First-principles data

1. ScAs (Fm-3m), on the lattice of ScSb: DFT-PBEsol mean nearest-neighbour distance 2.901 angstrom, avg. NN distance at the As site (6 neighbors) 2.901 angstrom
2. NiCu (P4/mmm), on the lattice of AuCu: DFT-PBEsol mean nearest-neighbour distance 2.669 angstrom, avg. NN distance at the Ni site (12 neighbors) 2.725 angstrom
3. PbSiGe2 (R3m), (11-20) slab, 8.3 Å film: DFT-PBEsol mean nearest-neighbour distance 2.489 angstrom, separation of the film's two opposite outermost atomic planes 7.568 angstrom, shortest nearest-neighbor distance 2.406 angstrom
4. CuMgAs (P4/nmm), on the lattice of NaMgAs: DFT-PBEsol mean nearest-neighbour distance 2.424 angstrom, avg. NN distance at the Cu site (13 neighbors) 3.439 angstrom
5. RuAl (P3m1), on the lattice of AgAl: DFT-PBEsol mean nearest-neighbour distance 2.636 angstrom, avg. NN distance at the Ru site (12 neighbors) 2.789 angstrom
6. SnSi3 (R3m), on the lattice of GeSi3: DFT-PBEsol mean nearest-neighbour distance 2.319 angstrom, avg. NN distance at the Sn site (4 neighbors) 2.450 angstrom
7. Al2NP (P3m1), (11-20) slab, 3.4 Å film: DFT (LDA) mean nearest-neighbour distance 1.900 angstrom, separation of the film's two opposite outermost atomic planes 2.758 angstrom, shortest nearest-neighbor distance 1.771 angstrom
8. shandite-type Ni3Sn2S2 (R-3m), +1.5% biaxial strain in the (0001) plane, other dimensions held: DFT-PBEsol mean nearest-neighbour distance 2.323 angstrom, shortest S nearest-neighbour distance 2.163 angstrom, maximum distance from S to its first-shell neighbors 2.163 angstrom
9. Pb2TiSnO6 (Amm2), (010) slab, 4.0 Å film: DFT-PBE mean nearest-neighbour distance 1.994 angstrom, separation of the film's two opposite outermost atomic planes 3.592 angstrom, shortest nearest-neighbor distance 1.797 angstrom
10. Cs2AuSbCl6 (Fm-3m), on the lattice of Cs2AgSbCl6: DFT-r2SCAN mean nearest-neighbour distance 2.883 angstrom, avg. NN distance at the Au site (6 neighbors) 2.694 angstrom
11. clausthalite (PbSe), +4.5% uniaxial strain along [001], other dimensions held: DFT-PBEsol mean nearest-neighbour distance 3.048 angstrom, shortest Pb nearest-neighbour distance 3.048 angstrom, maximum distance from Pb to its first-shell neighbors 3.186 angstrom
12. C54 TiSi2 (Fddd), +1.5% uniaxial strain along [010], other dimensions held: DFT-PBEsol mean nearest-neighbour distance 2.526 angstrom, shortest Si nearest-neighbour distance 2.519 angstrom, maximum distance from Si to its first-shell neighbors 2.792 angstrom
13. KMgAs (P4/nmm), (100) slab, 11.4 Å film: DFT-PBE mean nearest-neighbour distance 2.916 angstrom, separation of the film's two opposite outermost atomic planes 9.340 angstrom, shortest nearest-neighbor distance 2.576 angstrom
14. HgGa2Te4 (I-4), on the lattice of HgIn2Te4: DFT-PBEsol mean nearest-neighbour distance 2.705 angstrom, avg. NN distance at the Ga site (4 neighbors) 2.680 angstrom
15. Hf2Al (I4/mcm), on the lattice of Hf2Ni: DFT-PBEsol mean nearest-neighbour distance 2.665 angstrom, avg. NN distance at the Al site (10 neighbors) 2.702 angstrom
16. hexagonal NbB2, +2% biaxial strain in the (11-20) plane, other dimensions held: DFT-PBEsol mean nearest-neighbour distance 2.017 angstrom, shortest Nb nearest-neighbour distance 2.458 angstrom, maximum distance from Nb to its first-shell neighbors 2.477 angstrom
17. Hf2ZrTiO8 (Pm), -2.4% biaxial strain in the (001) plane, other dimensions held: DFT-PBEsol mean nearest-neighbour distance 2.010 angstrom, shortest O nearest-neighbour distance 1.945 angstrom, maximum distance from O to its first-shell neighbors 2.412 angstrom
18. TiSiC2 (R3m), +2% uniaxial strain along [1-100], other dimensions held: DFT-PBEsol mean nearest-neighbour distance 1.935 angstrom, shortest Si nearest-neighbour distance 1.906 angstrom, maximum distance from Si to its first-shell neighbors 1.946 angstrom
19. L12 ScAl3 (Pm-3m), on the lattice of ScGa3: DFT-PBEsol mean nearest-neighbour distance 2.863 angstrom, avg. NN distance at the Al site (12 neighbors) 2.863 angstrom
20. NaTiSe2 (R-3m), on the lattice of NaTiS2: DFT-PBEsol mean nearest-neighbour distance 2.563 angstrom, avg. NN distance at the Se site (3 neighbors) 2.511 angstrom
21. NiZnAl2 (P21/m), +2% biaxial strain in the (010) plane, other dimensions held: DFT-PBE mean nearest-neighbour distance 2.502 angstrom, shortest Ni nearest-neighbour distance 2.448 angstrom, maximum distance from Ni to its first-shell neighbors 2.924 angstrom
22. Zr3MoAl2N2 (P3m1), on the lattice of Ti3MoAl2N2: DFT-PBEsol mean nearest-neighbour distance 2.255 angstrom, avg. NN distance at the Zr site (3 neighbors) 2.145 angstrom
23. Cu2RhAg (P3m1), on the lattice of Ru2RhAg: DFT-PBEsol mean nearest-neighbour distance 2.620 angstrom, avg. NN distance at the Cu site (12 neighbors) 2.674 angstrom
24. TiMoN (I41md), on the lattice of WMoN: DFT-PBEsol mean nearest-neighbour distance 2.032 angstrom, avg. NN distance at the Ti site (3 neighbors) 2.086 angstrom
25. WN (P63/mmc), on the lattice of NbN: DFT-PBEsol mean nearest-neighbour distance 2.193 angstrom, avg. NN distance at the W site (6 neighbors) 2.193 angstrom
26. W3Ru (Pm-3m), on the lattice of W3Ni: DFT-PBEsol mean nearest-neighbour distance 2.730 angstrom, avg. NN distance at the Ru site (12 neighbors) 2.730 angstrom
27. full-Heusler Co2FeSi, (110) slab, 7.8 Å film: DFT-PBEsol mean nearest-neighbour distance 2.363 angstrom, separation of the film's two opposite outermost atomic planes 6.002 angstrom, shortest nearest-neighbor distance 2.317 angstrom
28. orthorhombic PtSi, (001) slab, 9.0 Å film: DFT-PBE mean nearest-neighbour distance 2.422 angstrom, separation of the film's two opposite outermost atomic planes 8.043 angstrom, shortest nearest-neighbor distance 2.390 angstrom
29. FeB-type TiSi (Pnma), +3% uniaxial strain along [010], other dimensions held: DFT-PBE mean nearest-neighbour distance 2.514 angstrom, shortest Ti nearest-neighbour distance 2.582 angstrom, maximum distance from Ti to its first-shell neighbors 2.766 angstrom
30. MgO, +2% biaxial strain in the (111) plane, other dimensions held: DFT-PBEsol mean nearest-neighbour distance 2.133 angstrom, shortest O nearest-neighbour distance 2.133 angstrom, maximum distance from O to its first-shell neighbors 2.133 angstrom
31. Fe3CoPd3 (Cm), on the lattice of Fe3CoNi3: DFT-PBEsol mean nearest-neighbour distance 2.414 angstrom, avg. NN distance at the Pd site (12 neighbors) 2.491 angstrom
32. MoCr2Si6 (C222), +1% biaxial strain in the (010) plane, other dimensions held: DFT-PBEsol mean nearest-neighbour distance 2.486 angstrom, shortest Cr nearest-neighbour distance 2.466 angstrom, maximum distance from Cr to its first-shell neighbors 2.613 angstrom